First-principles data

According to r2SCAN, Cu3Sn with iron occupying 6 out of 30 copper sites and zinc occupying 5 out of 10 tin sites has a (V_compound − V_elements)/V_elements of -6.19 %, a heat of formation of -0.00447 eV/atom and a formation energy relative to competing phases of 0.035 eV/atom.

At the r2SCAN level, PtAl with In on 6 of 12 Al sites (remark: it fails the test of stability) shows a (V_compound − V_elements)/V_elements of -10.4 %, a heat of formation of -0.794 eV/atom and a formation energy relative to competing phases of 0.057 eV/atom.

According to r2SCAN, Ni3In7 with Au on 1 of 6 Ni sites has a (V_compound − V_elements)/V_elements of -8.88 %, a heat of formation of -0.190 eV/atom and a formation energy relative to competing phases of 0.0089 eV/atom.

According to r2SCAN, Pd3In with Sb substituted for 3 of the 6 In atoms has a (V_compound − V_elements)/V_elements of -12.6 %, a heat of formation of -0.450 eV/atom and a formation energy relative to competing phases of 0.023 eV/atom.

According to r2SCAN, the compound Au7In3 has a (V_compound − V_elements)/V_elements of -4.80 %, a heat of formation of -163.8 kJ/mol, a formation energy relative to competing phases of -3.4 kJ/mol, a modulus of elasticity of 64.800 GPa, a bulk modulus B of 113.0 GPa and a polycrystalline shear modulus of 23.1 GPa.

At the r2SCAN level, Cu5Sn4 with Ni on 6 of 15 Cu sites shows a (V_compound − V_elements)/V_elements of -9.07 %, a heat of formation of -0.153 eV/atom and a formation energy relative to competing phases of -0.0089 eV/atom.

At the r2SCAN level, AuSn with Pt on 5 of 10 Au sites and Zn on 5 of 10 Sn sites (remark: it fails the test of stability) shows a (V_compound − V_elements)/V_elements of 4.35 %, a heat of formation of -0.380 eV/atom and a formation energy relative to competing phases of 0.064 eV/atom.

According to r2SCAN, Cu7In3 with zinc occupying 11 out of 28 copper sites and antimony occupying 6 out of 12 indium sites (remark: it fails the test of stability) has a (V_compound − V_elements)/V_elements of -5.65 %, a heat of formation of 0.0468 eV/atom and a formation energy relative to competing phases of 0.1811 eV/atom.